compound; space group; theory; remark; result
Ca₂Na₂O₆; I2₁3, no. 199; r2SCAN meta-GGA; -; cell volume (Z = 4) 683.6 Å³
Co₆Ge₆Hf; P6/mmm, no. 191; PET-OMat-S (machine-learned potential); -; unit cell volume (Z = 1) 171.4 Å³
ordered Hg₀.₂₅Mg₀.₇₅S₀.₅Te₀.₅; P3m1, no. 156; WC; -; unit cell volume (8 atoms) 225.8 Å³
ORhSr; P4₂/mmc, no. 131; SevenNet-l3i5 (machine-learned potential); doubtful: it relaxed to a cell whose proportions differ from the given one's by over 8%; volume of the unit cell (Z = 2) 112.2 Å³